Simulation summary

formula; symmetry; method; result
Dy4Zr5Ni2As4; P4/mbm, no. 127; PBE; "volume of the unit cell 622.8 Å³; number of atoms in the cell 30"
Hf11Al3B16; P-6m2; r²SCAN; "volume of the unit cell 356.1 Å³; number of formula units Z 1"
ordered Cd0.2Mg0.8S0.2Se0.8; I-4m2, no. 119; PBEsol; "volume of the unit cell 515.4 Å³; number of atoms in the cell 20"
KSi2O3N; P6322, no. 182; r²SCAN; "volume of the unit cell 192.9 Å³; number of atoms in the cell 14; volume per atom 13.78 Å³"
WC-type ruthenium monoboride; -; r²SCAN; volume of the unit cell (2 atoms) 20.10 Å³
cadmium(II) oxide; P42/mnm, no. 136; SevenNet-l3i5 (machine-learned potential); "volume of the unit cell 143.2 Å³; number of atoms in the cell 8"
GaAlPSb; P3m1, no. 156; PBE; "volume of the unit cell 101.6 Å³; number of formula units Z 1"
Ga2BiSe4; P4/nnc, no. 126; LDA; "volume of the unit cell 722.6 Å³; number of formula units Z 4"
TaNbP2; Pmm2, no. 25; SevenNet-0 (machine-learned potential); "volume of the unit cell 128.6 Å³; number of formula units Z 2"
K3Pm2DyS6; C2/m, no. 12; r2SCAN+rVV10; volume of the unit cell (24 atoms) 635.3 Å³
Zn4Si3GeN8; P1; PBEsol; volume of the unit cell (16 atoms) 168.1 Å³
ScZrCu2; P4mm, no. 99; r²SCAN; volume of the unit cell (4 atoms) 68.85 Å³
Ag2PbMgCl6; R3; r2SCAN+rVV10; volume of the unit cell (hexagonal axes, 30 atoms) 734.4 Å³
ordered Ba0.5Sr0.5Ag4Zn; P-6m2, no. 187; MACE-MPA-0 (machine-learned potential); volume of the unit cell (12 atoms) 271.9 Å³
Ni3Si; Pm-3m; MACE-MPA-0 (machine-learned potential); "volume of the unit cell 43.08 Å³; number of atoms in the cell 4"
Fe3CoB2; Cmmm, no. 65; r²SCAN; "volume of the unit cell 215.8 Å³; number of atoms in the cell 24"